L12 YbTl$_3$ by r2SCAN -> electrons per atom (filled shells, Tl 6p) 1.7, band centre from the Fermi level (filled shells, Tl 6p) -2.72 eV
YGaTeO6 (space group P-31c) by r2SCAN -> electrons per atom (filled shells, Y 4d) 1.0, band centre from the valence band top (filled shells, Y 4d) -2.59 eV, electrons per atom (filled shells, Ga 4s) 0.5, band centre from the valence band top (filled shells, Ga 4s) -5.31 eV, electrons per atom (filled shells, Ga 4p) 0.7, band centre from the valence band top (filled shells, Ga 4p) -3.35 eV
La$_2$Pd$_4$Sb$_3$P (space group No. 115) by r2SCAN -> electrons per atom (filled shells, Sb 5s) 1.5, band centre from the Fermi level (filled shells, Sb 5s) -10.02 eV, electrons per atom (filled shells, Sb 5p) 3.4, band centre from the Fermi level (filled shells, Sb 5p) -3.54 eV, electrons per atom (filled shells, P 3p) 3.6, band centre from the Fermi level (filled shells, P 3p) -3.76 eV
TiV$_3$Ga$_2$C$_2$ (space group No. 156) by r2SCAN -> electrons per atom (filled shells, Ti 3d) 2.9, band centre from the Fermi level (filled shells, Ti 3d) -2.65 eV, electrons per atom (filled shells, V 3d) 3.9, band centre from the Fermi level (filled shells, V 3d) -2.63 eV, electrons per atom (filled shells, Ga 4s) 1.2, band centre from the Fermi level (filled shells, Ga 4s) -6.48 eV
Ba$_3$Sc$_2$TaO$_9$ (space group No. 164) by r2SCAN -> electrons per atom (filled shells, O 2p) 5.1, band centre from the Fermi level (filled shells, O 2p) -1.73 eV
Ba2AsAt (space group R-3m) by r2SCAN+rVV10 -> electrons per atom (filled shells, Ba 5p) 6.0, band centre from the valence band top (filled shells, Ba 5p) -12.89 eV, electrons per atom (filled shells, As 4s) 1.8, band centre from the valence band top (filled shells, As 4s) -8.26 eV, electrons per atom (filled shells, As 4p) 5.0, band centre from the valence band top (filled shells, As 4p) -0.31 eV
Ti$_2$Si (space group No. 62) by r2SCAN -> electrons per atom (filled shells, Ti 3d) 3.0, band centre from the Fermi level (filled shells, Ti 3d) -1.64 eV, electrons per atom (filled shells, Si 3p) 3.2, band centre from the Fermi level (filled shells, Si 3p) -3.25 eV
Hf2MoAl3 (space group R-3m) by r2SCAN -> electrons per atom (filled shells, Hf 5d) 2.9, band centre from the Fermi level (filled shells, Hf 5d) -1.89 eV, electrons per atom (filled shells, Mo 4d) 5.5, band centre from the Fermi level (filled shells, Mo 4d) -2.06 eV, electrons per atom (filled shells, Al 3p) 2.3, band centre from the Fermi level (filled shells, Al 3p) -3.39 eV
Rh$_3$InC (space group No. 221) by r2SCAN -> electrons per atom (filled shells, Rh 4d) 8.1, band centre from the Fermi level (filled shells, Rh 4d) -2.85 eV, electrons per atom (filled shells, In 5s) 1.1, band centre from the Fermi level (filled shells, In 5s) -6.95 eV, electrons per atom (filled shells, In 5p) 1.9, band centre from the Fermi level (filled shells, In 5p) -3.99 eV
Cs$_5$FeO$_4$ (space group No. 14) by r2SCAN+U+rVV10 -> electrons per atom (filled shells, Cs 5p) 5.9, band centre from the valence band top (filled shells, Cs 5p) -8.69 eV, electrons per atom (filled shells, Fe 3d) 5.8, band centre from the valence band top (filled shells, Fe 3d) -4.53 eV, electrons per atom (filled shells, O 2p) 5.3, band centre from the valence band top (filled shells, O 2p) -1.40 eV
Ba$_8$Ag$_2$In (space group No. 12) by r2SCAN -> electrons per atom (filled shells, Ba 5p) 6.0, band centre from the Fermi level (filled shells, Ba 5p) -14.63 eV, electrons per atom (filled shells, Ag 4d) 9.9, band centre from the Fermi level (filled shells, Ag 4d) -4.91 eV, electrons per atom (filled shells, In 5s) 1.7, band centre from the Fermi level (filled shells, In 5s) -4.79 eV
Y3Pt2Sn3 (space group Cmcm) by r2SCAN -> electrons per atom (filled shells, Y 4d) 2.0, band centre from the Fermi level (filled shells, Y 4d) -2.44 eV, electrons per atom (filled shells, Pt 5d) 9.0, band centre from the Fermi level (filled shells, Pt 5d) -3.69 eV, electrons per atom (filled shells, Sn 5s) 1.3, band centre from the Fermi level (filled shells, Sn 5s) -8.01 eV
Ta$_4$CoSi (space group No. 124) by r2SCAN -> electrons per atom (filled shells, Ta 5d) 4.0, band centre from the Fermi level (filled shells, Ta 5d) -2.27 eV, electrons per atom (filled shells, Co 3d) 7.8, band centre from the Fermi level (filled shells, Co 3d) -2.29 eV, electrons per atom (filled shells, Si 3p) 3.0, band centre from the Fermi level (filled shells, Si 3p) -4.19 eV
LaPdPt (space group Imma) by r2SCAN -> electrons per atom (filled shells, La 5d) 2.1, band centre from the Fermi level (filled shells, La 5d) -3.12 eV, electrons per atom (filled shells, La 4f) 0.2, band centre from the Fermi level (filled shells, La 4f) -2.52 eV, electrons per atom (filled shells, Pd 4d) 9.2, band centre from the Fermi level (filled shells, Pd 4d) -3.27 eV
YbBe13 (space group Fm-3c) by r2SCAN -> electrons per atom (filled shells, Yb 5d) 1.8, band centre from the Fermi level (filled shells, Yb 5d) -3.12 eV, electrons per atom (filled shells, Yb 4f) 13.6, band centre from the Fermi level (filled shells, Yb 4f) -0.30 eV
Tl3U2NpS6 (space group C2/m) by r2SCAN+rVV10 -> electrons per atom (filled shells, Tl 6s) 1.9, band centre from the valence band top (filled shells, Tl 6s) -5.89 eV, electrons per atom (filled shells, Tl 6p) 0.9, electrons per atom (filled shells, U 6d) 2.1, electrons per atom (filled shells, U 5f) 3.1, band centre from the valence band top (filled shells, U 5f) -0.75 eV